First-principles data

Formula	Symmetry	Method	Cell volume V (Z = 1) [Å³]
CrFe2Ni9	P4/mmm	r²SCAN	131.4